Zn0.25Cd0.5Mg0.25Se/MgS0.375Se0.625 heterojunction, coherently strained to (001)-oriented InP / HSE06+SOC / barrier height for electrons going from Zn0.25Cd0.5Mg0.25Se to MgS0.375Se0.625: 0.886 eV / barrier height for holes going from Zn0.25Cd0.5Mg0.25Se to MgS0.375Se0.625: 0.789 eV / calculated Eg(Zn0.25Cd0.5Mg0.25Se): 2.011 eV / calculated Eg(MgS0.375Se0.625): 3.686 eV
β-Ga2O3/β-AlIn0.25Ga0.75O3 heterojunction, coherently strained to (−201)-oriented β-Ga2O3 / a dielectric-dependent hybrid+SOC / barrier height for electrons going from β-Ga2O3 to β-AlIn0.25Ga0.75O3: 0.657 eV / calculated Eg(β-Ga2O3): 5.05 eV / calculated Eg(β-AlIn0.25Ga0.75O3): 5.75 eV
Cd0.75Mg0.25Se/CdS0.3125Se0.6875 heterojunction, coherently strained to (001)-oriented ZnTe / HSE06+SOC / barrier height for electrons going from Cd0.75Mg0.25Se to CdS0.3125Se0.6875: -0.254 eV / barrier height for holes going from Cd0.75Mg0.25Se to CdS0.3125Se0.6875: -0.067 eV / calculated Eg(Cd0.75Mg0.25Se): 1.843 eV / calculated Eg(CdS0.3125Se0.6875): 1.523 eV
GaAs/In0.25Al0.75P heterojunction, coherently strained to (110)-oriented GaAs / HSE06+SOC / barrier height for electrons going from GaAs to In0.25Al0.75P: 0.006 eV / barrier height for holes going from GaAs to In0.25Al0.75P: 0.844 eV / calculated Eg(GaAs): 1.304 eV / calculated Eg(In0.25Al0.75P): 2.154 eV
PbZr0.5Ti0.5O3/SrHfO3 on SrHfO3(001) / a dielectric-dependent hybrid+SOC (remark: this method failed a lab check: barrier for electrons) / barrier height for electrons going from PbZr0.5Ti0.5O3 to SrHfO3: 2.012 eV
AlP/Al0.1875Ga0.8125P on GaP(001) / HSE06+SOC / barrier height for electrons going from AlP to Al0.1875Ga0.8125P: 0.515 eV / barrier height for holes going from AlP to Al0.1875Ga0.8125P: -0.487 eV / calculated Eg(AlP): 2.204 eV / calculated Eg(Al0.1875Ga0.8125P): 2.233 eV
AlAs0.3125Sb0.6875/GaSb heterojunction, coherently strained to (001)-oriented GaSb / HSE06+SOC / barrier height for electrons going from AlAs0.3125Sb0.6875 to GaSb: -0.247 eV / barrier height for holes going from AlAs0.3125Sb0.6875 to GaSb: -0.531 eV / calculated Eg(AlAs0.3125Sb0.6875): 1.368 eV / calculated Eg(GaSb): 0.589 eV
PbZrO3/SrZr0.5Sn0.5O3 heterojunction, coherently strained to (001)-oriented BaSnO3 / a dielectric-dependent hybrid+SOC (remark: this method failed a lab check: barrier for electrons) / barrier height for electrons going from PbZrO3 to SrZr0.5Sn0.5O3: 1.543 eV
K0.5Ag0.5Ta0.25Nb0.75O3/Sr0.5Pb0.5ZrO3 heterojunction, coherently strained to (001)-oriented CaZr0.5Hf0.5O3 / a dielectric-dependent hybrid+SOC (remark: this method failed a lab check: barrier for electrons) / barrier height for electrons going from K0.5Ag0.5Ta0.25Nb0.75O3 to Sr0.5Pb0.5ZrO3: 1.869 eV
Si0.96875Sn0.03125/Si0.75Ge0.25 heterojunction, coherently strained to (001)-oriented Si0.75Ge0.25 / HSE06+SOC / barrier height for electrons going from Si0.96875Sn0.03125 to Si0.75Ge0.25: 0.133 eV / barrier height for holes going from Si0.96875Sn0.03125 to Si0.75Ge0.25: -0.0946 eV / calculated Eg(Si0.96875Sn0.03125): 0.982 eV / calculated Eg(Si0.75Ge0.25): 1.02 eV
AlSb/In0.75Ga0.25As0.5625Sb0.4375 heterojunction, coherently strained to (110)-oriented GaSb / HSE06+SOC / barrier height for electrons going from AlSb to In0.75Ga0.25As0.5625Sb0.4375: -1.085 eV / barrier height for holes going from AlSb to In0.75Ga0.25As0.5625Sb0.4375: -0.152 eV / calculated Eg(AlSb): 1.433 eV / calculated Eg(In0.75Ga0.25As0.5625Sb0.4375): 0.197 eV
Zn0.5625Mg0.4375Se0.0625Te0.9375/Zn0.3125Mg0.6875Te on Zn0.3125Mg0.6875Te(110) / HSE06+SOC / barrier height for electrons going from Zn0.5625Mg0.4375Se0.0625Te0.9375 to Zn0.3125Mg0.6875Te: 0.222 eV / barrier height for holes going from Zn0.5625Mg0.4375Se0.0625Te0.9375 to Zn0.3125Mg0.6875Te: 0.227 eV / calculated Eg(Zn0.5625Mg0.4375Se0.0625Te0.9375): 2.098 eV / calculated Eg(Zn0.3125Mg0.6875Te): 2.547 eV
β-Al0.5In0.25Ga1.25O3/β-Al0.75In0.25GaO3 heterojunction, coherently strained to (−201)-oriented β-Al0.5In0.25Ga1.25O3 / a dielectric-dependent hybrid+SOC / barrier height for electrons going from β-Al0.5In0.25Ga1.25O3 to β-Al0.75In0.25GaO3: 0.235 eV / calculated Eg(β-Al0.5In0.25Ga1.25O3): 5.13 eV / calculated Eg(β-Al0.75In0.25GaO3): 5.46 eV
Ge/Si0.84375Ge0.15625 on Si0.25Ge0.75(001) / HSE06+SOC / barrier height for electrons going from Ge to Si0.84375Ge0.15625: -0.602 eV / barrier height for holes going from Ge to Si0.84375Ge0.15625: 0.576 eV / calculated Eg(Ge): 0.704 eV / calculated Eg(Si0.84375Ge0.15625): 0.678 eV
In0.5Ga0.5P/In0.125Al0.5Ga0.375As0.75P0.25 heterojunction, coherently strained to (001)-oriented GaAs / HSE06+SOC / barrier height for electrons going from In0.5Ga0.5P to In0.125Al0.5Ga0.375As0.75P0.25: 0.138 eV / barrier height for holes going from In0.5Ga0.5P to In0.125Al0.5Ga0.375As0.75P0.25: -0.127 eV / calculated Eg(In0.5Ga0.5P): 1.94 eV / calculated Eg(In0.125Al0.5Ga0.375As0.75P0.25): 1.95 eV
In0.0625Al0.6875Ga0.25Sb/Cd0.375Mg0.625Se0.625Te0.375 on InAs(110) / HSE06+SOC (remark: this method failed a lab check: barrier for electrons) / barrier height for electrons going from In0.0625Al0.6875Ga0.25Sb to Cd0.375Mg0.625Se0.625Te0.375: -0.464 eV